DFT results

| formula | theory | specific interface energy γ_i [J/m^2] |
|---|---|---|
| titanium disilicide/silicon(001), with segregated Sn | DFT-r2SCAN | 1.58 |
| HfRh/AlGaSb₂(001) | DFT-r2SCAN | 0.19 |
| yttrium antimonide/SiGe(110) | DFT-r2SCAN | 0.83 |
| Rh2Si on Si(111), with segregated Ti | DFT-r2SCAN | -0.41 |
| Ca₅Au₃/germanium(111) | DFT-r2SCAN | -0.03 |
| LaZn/InAlP₂(001) | DFT-r2SCAN | -1.91 |
| AuGa on diamond(111) | DFT-r2SCAN | 3.53 |
| Lu₃Si₅/silicon(110), with segregated Al | DFT-r2SCAN | 0.84 |
| ScNi/silicon(001) | DFT-r2SCAN | -0.71 |
| YCu₅/cadmium telluride (001) | DFT-r2SCAN | 0.10 |
| platinum silicide/silicon(111), with segregated Te | DFT-r2SCAN | 0.92 |
| vanadium aluminum carbide/zinc oxide (0001̄) | DFT-r2SCAN | -3.53 |